* orthorhombic Mg3ZnSTeSe2 (space group No. 38), on the lattice of Cd3ZnSTeSe2: B1WC theoretical band gap E<sub>g</sub> 1.74 eV
* orthorhombic AlGa<sub>4</sub>In<sub>2</sub> (space group #65): r2SCAN heat of formation 0.11 eV/atom
* P-3m1 Ge2Sb2Te5(0001) on P-1 CaGe2O5(10-1): r2SCAN+rVV10 W<sub>sep</sub> 0.38 J m⁻², shortest film–substrate distance 2.75 angstrom, potential step due to the interface dipole 0.93 eV
* Ba5Nb3.5Ta0.5O15 (space group P-3m1), random alloy: r2SCAN heat of formation -3.22 eV/atom
* tetragonal Ga<sub>2</sub>PdIr (space group #123): r2SCAN bulk resistivity times mean free path along the axis where the product is largest 14.0 ×10⁻¹⁶ Ω m²
* orthorhombic In<sub>2</sub>PdYb (space group #63): r2SCAN C<sub>abs</sub>/V of a small sphere in water (400–700 nm) 18 μm²/μm³, C<sub>abs</sub>/V of a small sphere in water (700–1350 nm) 5.6 μm²/μm³
* tetragonal SnMgZr<sub>4</sub> (space group #97): rev-vdW-DF2 electronic DOS in a window of about ±0.2 eV centered on the Fermi energy 1.056 states/eV per atom
* monoclinic C<sub>17</sub>H<sub>11</sub>CoN<sub>3</sub>O<sub>4</sub> (space group #7): r2SCAN+rVV10 energy above the ground-state hull 212 meV/atom, E<sub>coh</sub> 5.42 eV/atom, mass density 1.77 g/cm^3
* cubic Ag<sub>3</sub>SO<sub>4</sub>F (space group #215): r2SCAN Kurtz–Perry effective second-harmonic generation coefficient d<sub>KP</sub> 0.39 pm/V, d<sub>max</sub> for E(2ω) ∥ E(ω) 0.53 pm/V, refractive index (RI) 1.851, Miller's delta 0.027 pm/V
* orthorhombic C<sub>10</sub>H<sub>10</sub>CoI (space group #63): r2SCAN+rVV10 energy above the ground-state hull 163 meV/atom, E<sub>coh</sub> 4.86 eV/atom, mass density 2.22 g/cm^3, heat of formation with spin-orbit effects included 0.000 eV/atom
* cobalt(10-10) (P6<sub>3</sub>/mmc) on neodymium orthoborate (100) (Pnma): r2SCAN+rVV10 (remark: this method failed a lab check: work of separation) W<sub>sep</sub> 1.55 J m⁻²
* Sc3MnRu4 (space group P4/mmm): r2SCAN heat of formation -0.42 eV/atom
* rhombohedral V<sub>2</sub>TlNaCl<sub>8</sub> (space group #148): HSE06 theoretical band gap E<sub>g</sub> 3.46 eV
* tetragonal Pd<sub>2</sub>IrSc<sub>5</sub> (space group #140): r2SCAN compression modulus 101 GPa
* trigonal AcCaNaCl<sub>6</sub> (space group #163): r2SCAN+rVV10 Ca–Cl nearest-neighbor distance 2.73 angstrom, Na–Cl nearest-neighbor distance 2.85 angstrom, Ac–Cl nearest-neighbor distance 2.89 angstrom
* trigonal GaYI (space group #164): HSE06 + SOC intrinsic thermopower at room temperature -62 μV K⁻¹, intrinsic thermopower at 600 K -78 μV K⁻¹, intrinsic thermopower at 900 K -86 μV K⁻¹